Task: estimate the r2SCAN meta-GGA result for the (101) surface plane of tetragonal Hf3IrRu2 (P4/mmm) (9.2-Å-thick slab).
Answer: density of states N(E) averaged over approximately EF ± 0.2 eV 0.522 states/eV per atom